According to r²SCAN, Ta3NbW2Mo2 (I4mm) has a unit cell volume of 267.3 Å³ and a number of atoms in the cell of 16.
According to r2SCAN+U, K7Ba5Cu7O12 (Amm2) has a unit cell volume (Z = 2) of 1215 Å³.
According to r²SCAN, B5N4As (I-4) has a volume of the unit cell (20 atoms) of 145.7 Å³.
At the GGA-PBEsol level, PdCoOS (R3m) shows a unit cell volume (hexagonal axes) of 150.2 Å³, a number of formula units Z of 3 and a volume per atom of 12.52 Å³.
At the HSE level, Mg4Sn2S3Se3 (Cm) shows a unit-cell volume of 517.9 Å³, a number of atoms in the cell of 24 and a volume per atom of 21.58 Å³.
At the r²SCAN level, Pb4MgS2Se3 (R-3m) shows a cell volume V (hexagonal axes) of 796.0 Å³ and a number of atoms in the cell of 30.
According to r²SCAN, YbAuSn (Imm2) has a unit-cell volume of 843.1 Å³ and a number of atoms in the cell of 36.
According to r2SCAN+U, Ni3(O2)4 (R-3) has a unit cell volume (hexagonal axes, Z = 3) of 310.2 Å³.